Computed values

Task: estimate the r²SCAN with HSE06 band edges result for Cl on O's site in Sn(SeO3)2 in P21/c (site 4e at 0.08 0.06 0.74, in the growth that favours it most).
Answer: formation energy with Fermi level at valence band top (charge +1) -0.65 eV, formation energy with Fermi level at valence band top (charge 0) 1.93 eV and formation energy with Fermi level at valence band top (charge -1) 5.50 eV

Q: What does r²SCAN+rVV10 with HSE06 band edges give for V_Ca in Ca2AuSb in Fm-3m (growth conditions giving the lowest defect formation energy)?
A: The formation energy with Fermi level at valence band top (charge 0) is 0.67 eV, the formation energy with Fermi level at valence band top (charge -1) is 0.67 eV and the formation energy with Fermi level at valence band top (charge -2) is 0.67 eV.

Q: What does r²SCAN+rVV10 with HSE06 band edges give for Sr_Ag in CaLaAgTe3 in P2_1/m (growth conditions giving the lowest defect formation energy)?
A: The formation energy with Fermi level at valence band top (charge +1) is 1.95 eV and the formation energy with Fermi level at valence band top (charge 0) is 3.17 eV.

Q: What does r²SCAN+rVV10 with HSE06 band edges give for Se_As in Sr4SbAsO in I4mm (growth conditions giving the lowest defect formation energy) (remark: further charges may be stable)?
A: The formation energy with Fermi level at valence band top (charge +1) is -1.03 eV and the formation energy with Fermi level at valence band top (charge 0) is 0.69 eV.